We ran r2SCAN meta-GGA on monoclinic Cl₅Cs₄Cu (Pm) and found that its net moment is 0.00 μB/formula unit.
When orthorhombic Fe₂MnNi₇Ru₂ (Pmmm) is calculated with DFT (PBE) (remark: another spin order may be lower), the magnetic moment is 11.45 μB per formula unit.
We ran r2SCAN meta-GGA on tetragonal GdIrP (I4₁md) and found that its magnetic moment per formula unit is 7.10 μB.
When rhombohedral Co₄PdPt (R3̄m) is calculated with DFT (PBE) (remark: doubtful; another spin order may be lower), the magnetic moment is 8.32 μB per formula unit.
We ran r2SCAN meta-GGA on orthorhombic Au₂O₄Pd (Cmmm) and found that its magnetic moment is 0.00 μB/formula unit.
When tetragonal AlBGaLaMn₂ (P4mm) is calculated with DFT (PBEsol) (remark: another spin order may be lower), the magnetic moment is 2.27 μB/formula unit.
When orthorhombic CoCuRhTa (Pmmm) is calculated with r2SCAN meta-GGA, the net moment m per formula unit is 0.00 Bohr magnetons.
When Ti3Mn3GeSi2 (P-62m) is calculated with DFT (PBEsol), the magnetic moment per formula unit is 0.00 μB.
When orthorhombic AsCdPSi (I2₁2₁2₁) is calculated with r2SCAN meta-GGA, the total spin moment per formula unit is 0.00 μB.
We ran HSE06+D3 on triclinic CuIn₃Se₅ (P1) and found that its total magnetic moment per formula unit is 0.00 μB.
When trigonal plutonium(III) oxysulfide (P3̄m1) is calculated with HISS (remark: other calculations of this phase find no net moment), the total spin moment is 10.0 μB per formula unit.
When CeMgPt (P-62m) is calculated with r2SCAN meta-GGA, the net moment per formula unit is 1.21 μB.
When TiCu5In2 (P4/mmm) is calculated with r2SCAN meta-GGA, the net magnetic moment is 0.00 μB/formula unit.
We ran r2SCAN meta-GGA on cubic Hf₃N₄Zr (Pm3̄m) and found that its magnetic moment is 0.00 μB per formula unit.
We ran r²SCAN+D4 on orthorhombic AsBiSe₃ (Pnma) and found that its total magnetic moment is 0.00 μB/formula unit.
We ran r²SCAN+rVV10 on tetragonal Au₂Ta (I4/mmm) and found that its magnetic moment is 0.00 μB per formula unit.
We ran r2SCAN meta-GGA on InAlSnO4 (C2/m) and found that its magnetic moment is 0.00 μB/formula unit.
When orthorhombic Cs₂InNiO₄ (Cmc2₁) is calculated with r²SCAN+U, the magnetic moment per formula unit is 0.00 μB.
We ran r2SCAN meta-GGA on MoNi4Rh (C2/m) and found that its total magnetic moment is 1.7 μB/formula unit.
When IrV2O7 (C2) is calculated with r²SCAN+rVV10, the net magnetic moment is 0.49 μB per formula unit.
When Hf3N (P21/m) is calculated with r2SCAN meta-GGA, the total spin moment is 0.00 μB/formula unit.
When tetragonal Fe₃Ni₄W (I4/mmm) is calculated with OFR2 (remark: another spin order may be lower), the net moment m per formula unit is 7.94 Bohr magnetons.
We ran r²SCAN+rVV10 on In2TeS (Cm) and found that its net magnetisation is 0.00 μB per formula unit.
When Sr2AgAsTe (P63/mmc) is calculated with r²SCAN+rVV10, the magnetic moment per formula unit is 0.00 μB.
When hexagonal Al₂Ca (P6/mmm) is calculated with r²SCAN+rVV10, the magnetic moment per formula unit is 0.00 μB.
We ran r2SCAN meta-GGA on triclinic BaCu₃NbO₅ (P1̄) and found that its magnetic moment per formula unit is 0.00 μB.
We ran DFT (PBE) on rhombohedral lanthanum chromium oxide (R3̄) and found that its total magnetic moment per formula unit is 0.00 μB.
When orthorhombic lithium zinc silicate (Cmc2₁) is calculated with r2SCAN meta-GGA, the net magnetisation is 0.00 μB per formula unit.
We ran r²SCAN+D4 on monoclinic Cl₂HIO₂ (P2₁) and found that its net magnetisation is 0.00 μB per formula unit.
We ran r2SCAN meta-GGA on cubic F₆GaLu (Fm3̄m) and found that its net magnetic moment is 0.00 μB per formula unit.
We ran r²SCAN+rVV10 on ZnAl2Te4 (I-4) and found that its net magnetic moment is 0.00 μB/formula unit.
When tetragonal Ga₂GeTe (I4̄2d) is calculated with r²SCANh, the total magnetic moment is 0.00 μB per formula unit.